r²SCAN+rVV10 gives AuCu3-type ThSn3 (space group Pm-3m) a total spin moment per formula unit of 0.00 μB.